Simulation summary

The (100) surface of W3B (tungsten boride) (space group Cmcm, orthorhombic) (W3B-terminated, with W3B beneath) was studied in r2SCAN, where its surface energy equals 3.95 J/m².
Within r2SCAN, the Fe-Cu-Al compound Fe2CuAl3 (space group P4/mmm, tetragonal) is found to have a volume of 12.3 Å³ per atom.
Ni2MnRhO6 (nickel manganese rhodium oxide) (space group R3, rhombohedral) was studied in r2SCAN+U, where its resistivity times mean free path along worst axis equals 46.0 ×10⁻¹⁶ Ω m² and its spin polarisation of current equals 100 %.
K3InPu2S6 (space group C2/m) was studied in r2SCAN+rVV10, where its electron density of states mass equals 14 m_e, its effective density of conduction states at 300 K equals 1.3e+21 per cm³, its distance to the next conduction band of its spin equals 0.00 eV, its hole density of states mass equals 24 m_e, its effective density of valence states at 300 K equals 2.9e+21 per cm³ and its distance to the next valence band of its spin equals 0.00 eV.
InAl2P2As (space group P3m1, trigonal) (biaxially strained by +1.5% in the (10-10) plane) was studied in mBJ, where its computed band gap equals 1.30 eV.
Within PET-OMAD-S (machine-learned potential), Ta2Re2S6TeSe (space group Cm, monoclinic) is found to have a formation energy of -0.71 eV per atom.
Within vdW-DF-C09, BaIrGeO6 (space group P312, trigonal) (+2% biaxial strain in (0001), no Poisson relaxation) is found to have a computed band gap of 0.00 eV.
Within r2SCAN+rVV10, Sr2Au2Bi (space group P4/mbm) is found to have a width of hyperbolic range of 0.00 eV and a mean interband ε2 from 800 to 2500 nm of 12.